First-principles data

Within r²SCAN with spin–orbit coupling, K2LiCrH6 (potassium lithium chromium hydride) (P-3m1) is found to have a magnetic anisotropy constant of -0.070 MJ/m³ and a magnetic anisotropy energy of -0.061 meV per magnetic atom.
Within r²SCAN with spin–orbit coupling, MnAg2GeS4 (I-42m) is found to have a magnetic anisotropy constant of 0.0016 MJ/m³ and a magnetic anisotropy energy of 0.0018 meV per magnetic atom.
K3In3RhO8 (potassium indium rhodium oxide) (R-3m) was studied in r²SCAN with spin–orbit coupling, where its magnetic anisotropy constant equals -2.68 MJ/m³, its magnetic anisotropy energy equals -3.7 meV per magnetic atom and its spin magnetisation equals 0.05 T.
Within r²SCAN with spin–orbit coupling, Ni2FeSe4 (nickel iron selenide) (C2/m) is found to have a magnetic anisotropy constant of 0.79 MJ/m³, a magnetic anisotropy energy of 0.21 meV per magnetic atom and a spin magnetisation of 0.16 T.
Cs2MnGeCl6 (Fm-3m) was studied in r²SCAN with spin–orbit coupling, where its magnetic anisotropy constant equals -0.015 MJ/m³ and its magnetic anisotropy energy equals -0.025 meV per magnetic atom.
KMnSnI5 (C2/c) was studied in r²SCAN with spin–orbit coupling, where its magnetic anisotropy constant equals 0.011 MJ/m³ and its magnetic anisotropy energy equals 0.023 meV per magnetic atom.
Within r²SCAN with spin–orbit coupling, intermetallic LaZr2Co9 (R-3m) is found to have a magnetic anisotropy constant of 0.54 MJ/m³, a magnetic anisotropy energy of 0.064 meV per magnetic atom, a magnetic anisotropy field of 1.7 T, a magnetic hardness parameter of 1.03, a bound on the energy product of 129 kJ/m³ and a spin magnetisation of 0.81 T.
intermetallic Mg3ZrFe8 (R3m) was studied in r²SCAN with spin–orbit coupling, where its magnetic anisotropy constant equals -0.22 MJ/m³, its magnetic anisotropy energy equals -0.030 meV per magnetic atom and its spin magnetisation equals 1.21 T.
Na2Tl2MnO6 (sodium thallium manganese oxide) (C2/m) was studied in r²SCAN with spin–orbit coupling, where its magnetic anisotropy constant equals 0.11 MJ/m³ and its magnetic anisotropy energy equals 0.098 meV per magnetic atom.
K3Fe2Cl9 (potassium iron chloride) (P-3m1) was studied in r²SCAN with spin–orbit coupling, where its magnetic anisotropy constant equals 0.041 MJ/m³.
Within r²SCAN with spin–orbit coupling, intermetallic Hf5Mn4Cu (P4/mmm) is found to have a magnetic anisotropy constant of 11.1 MJ/m³ and a magnetic anisotropy energy of 5.8 meV per magnetic atom.
CsCaMnBr5 (C2/c) was studied in r²SCAN with spin–orbit coupling, where its magnetic anisotropy constant equals 0.022 MJ/m³ and its magnetic anisotropy energy equals 0.040 meV per magnetic atom.